Calculated properties

Mg3ZnCd2S4Se2 (P1) by GGA-PBEsol → unit cell volume 283.9 Å³, number of atoms in the cell 12
Ag3Cu4 (I4/mmm) by GGA-PBEsol → unit cell volume 191.0 Å³, number of formula units Z 2
ScInN2 (P3m1) by r²SCAN → unit cell volume 60.05 Å³, number of atoms in the cell 4, volume per atom 15.01 Å³
Zr2Si2SO7 (Cm) by GGA-PBE → unit cell volume (Z = 2) 305.8 Å³, volume per atom 12.74 Å³
AlNaTe2 (I4/mcm) by PBE+D4 → unit cell volume 445.3 Å³, number of formula units Z 4
zinc-blende SrO (F-43m) by HSE06 → unit cell volume (Z = 4) 174.7 Å³
Cd2Pb2SeTe3 (Pmmm) by PET-OMat-S (machine-learned potential) → unit cell volume 247.9 Å³, number of formula units Z 1
SnZrPb2O6 (Fm-3m) by GGA-PBEsol → unit cell volume (40 atoms) 550.4 Å³
NbHfMg2O6 (P4/mmm) by SevenNet-0 (machine-learned potential) → unit cell volume 133.1 Å³, number of atoms in the cell 10
AlGa4N2As3 (R3m) by GGA-PBEsol → unit cell volume (hexagonal axes, Z = 3) 529.4 Å³
Eu2FeH6 (Fm-3m) by r²SCAN → unit cell volume 383.4 Å³, number of formula units Z 4, volume per atom 10.65 Å³
Pd4AsN7 (R3) by GGA-PBEsol → unit cell volume (hexagonal axes) 412.1 Å³, number of formula units Z 3
CuCo5 (P-6m2) by GGA-PBEsol → unit cell volume (6 atoms) 63.12 Å³
FrLaO2 (I-42d) by r²SCAN → unit cell volume 433.4 Å³, number of formula units Z 4
ZrBa2S2Te2 (I4/mmm) by N12 → unit cell volume (Z = 2) 427.4 Å³
Pd2InGa (P4/mmm) by r²SCAN → unit cell volume 64.00 Å³, number of atoms in the cell 4
silicon(IV) selenide (P2_1/c) by HSE06+D3 → unit cell volume (24 atoms) 611.0 Å³
IrTe2 (P-3m1) by r²SCAN+rVV10 → unit cell volume 73.46 Å³, number of formula units Z 1, volume per atom 24.49 Å³
bismuth iron oxide (R-3c) by vdW-DF-cx (remark: doubtful) → unit cell volume (hexagonal axes, 30 atoms) 340.5 Å³
Fr2GeCl4 (I4/mmm) by HISS → unit cell volume 492.7 Å³, number of atoms in the cell 14
scheelite-type barium molybdate(VI) by optPBE-vdW → unit cell volume (24 atoms) 412.1 Å³
CaGeO3 (R-3) by rigid-ion Morse (force field) → unit cell volume (hexagonal axes) 349.0 Å³, number of atoms in the cell 30
tetragonal Nb5Ge3 by PET-OMAD-S (machine-learned potential) → unit cell volume 522.4 Å³, number of atoms in the cell 32
hafnium zirconate (I-4m2) by PET-OMAD-S (machine-learned potential) → unit cell volume (12 atoms) 167.7 Å³, volume per atom 13.97 Å³
V3BaO8 (P2_1/m) by SevenNet-0 (machine-learned potential) → unit cell volume (24 atoms) 342.3 Å³
Ga2Ni3Y (P6/mmm) by r²SCAN → unit cell volume (18 atoms) 264.1 Å³
Co10Cu2MoW3 (P4/mmm) by PET-OMat-S (machine-learned potential) → unit cell volume 189.3 Å³, number of formula units Z 1, volume per atom 11.83 Å³
Cu2FeAl2 (I4/mmm) by MACE-MPA-0 (machine-learned potential) → unit cell volume (Z = 2) 122.5 Å³
SnSr3OSe4 (Cmc2_1) by r²SCAN → unit cell volume (Z = 4) 980.3 Å³, volume per atom 27.23 Å³
Dy2Ba3O6 (I4/mmm) by r²SCAN → unit cell volume (Z = 2) 410.3 Å³
antifluorite sodium monoxide by GGA-PBEsol → unit cell volume (Z = 4) 168.4 Å³
ReV3 (Cmmm) by PET-OMat-S (machine-learned potential) → unit cell volume (8 atoms) 109.6 Å³